Computed values

| compound | space group | case | theory | harmonic heat capacity at 298 K by r2SCAN [J/(mol K)] |
|---|---|---|---|---|
| Sc3N2 | R-3m, rhombohedral | - | r²SCAN, harmonic, at constant volume | 99.0 |
| WMo | Fd-3m, cubic | - | r²SCAN, harmonic, at constant volume | 46.6 |
| AuIn3Te5 | R3, rhombohedral | element: Au | r²SCAN+rVV10, harmonic, at constant volume | 218.7 |
| Ca2BiScO6 | P2_1/c, monoclinic | - | r²SCAN, harmonic, at constant volume | 201 |